formula  space group  theory  result  measured
Mo3MnB3  Cmcm  DFT-r2SCAN  shear modulus 183 GPa; Young's modulus (Y) 452 GPa; Poisson's ratio ν 0.23; density ρ 8.51 g cm⁻³; incompressibility K 284 GPa; universal anisotropy index A^U 0.17  -
Sr2Ag2Al  Fdd2  DFT-PBEsol  shear modulus 16 GPa; Young's modulus (Y) 43 GPa  -
Ba2PdP3  P21/c  r²SCAN+rVV10  shear modulus 30.5 GPa; Young's modulus (Y) 78.1 GPa; Poisson's ratio ν 0.28; density ρ 5.29 g cm⁻³; incompressibility K 57.1 GPa; universal anisotropy index A^U 0.35  -
Ca4CoNi2C5  C2/m  DFT-r2SCAN  shear modulus 32.8 GPa; Young's modulus (Y) 87.1 GPa; Poisson's ratio ν 0.33; density ρ 3.52 g cm⁻³; incompressibility K 81.9 GPa; universal anisotropy index A^U 4.1  -
TiAl4  I4/m  DFT-r2SCAN  shear modulus 49 GPa; Young's modulus (Y) 126 GPa  -
ZrTa2Nb2  R-3m  DFT-r2SCAN  shear modulus 34.9 GPa; Young's modulus (Y) 97.5 GPa; Poisson's ratio ν 0.40; density ρ 11.2 g cm⁻³; incompressibility K 160 GPa; universal anisotropy index A^U 0.20  -
NbMnB2  Pnma  DFT-r2SCAN  shear modulus 178 GPa; Young's modulus (Y) 434 GPa; Poisson's ratio ν 0.22; density ρ 7.13 g cm⁻³; incompressibility K 254 GPa; universal anisotropy index A^U 0.13  -
La5Pt3Cu2Al15  I4mm  DFT-r2SCAN  shear modulus 51.7 GPa; Young's modulus (Y) 131 GPa; Poisson's ratio ν 0.26; density ρ 5.99 g cm⁻³; incompressibility K 92.1 GPa; universal anisotropy index A^U 0.14  -
CaScPd2  P4/mmm  DFT-r2SCAN  shear modulus 31.4 GPa; Young's modulus (Y) 83.2 GPa; Poisson's ratio ν 0.33; density ρ 6.27 g cm⁻³; incompressibility K 79.3 GPa; universal anisotropy index A^U 0.04  -
RuIr2  P-3m1  DFT-r2SCAN  shear modulus 241 GPa; Young's modulus (Y) 593 GPa  -
Li4Fe3AlO8  R-3m  r²SCAN+U  shear modulus 86 GPa; Young's modulus (Y) 213 GPa  -
Sc4Ni3Ru  P4/mmm  DFT-r2SCAN  shear modulus 51.9 GPa; Young's modulus (Y) 137 GPa; Poisson's ratio ν 0.32; density ρ 6.01 g cm⁻³; incompressibility K 124 GPa; universal anisotropy index A^U 0.12  -
SrHf(BO3)2  R-3  DFT-r2SCAN  shear modulus 50.7 GPa; Young's modulus (Y) 132 GPa; Poisson's ratio ν 0.30; density ρ 5.25 g cm⁻³; incompressibility K 104 GPa; universal anisotropy index A^U 2.1  -
BiMn2InO6  R3  r²SCAN+U  shear modulus 63.6 GPa; Young's modulus (Y) 166 GPa; Poisson's ratio ν 0.31; density ρ 7.39 g cm⁻³; incompressibility K 137 GPa; universal anisotropy index A^U 0.22  -
CdI2-type silicon disulfide  P-3m1  r²SCAN+rVV10  shear modulus 32.4 GPa; Young's modulus (Y) 78.9 GPa; Poisson's ratio ν 0.22; density ρ 2.79 g cm⁻³; incompressibility K 28.0 GPa; universal anisotropy index A^U 9.6  SiS2 (orthorhombic, Ibam): density = 2.04 g/cm³
CaIrSi2P  I4mm  DFT-PBEsol  shear modulus 61 GPa; Young's modulus (Y) 157 GPa  -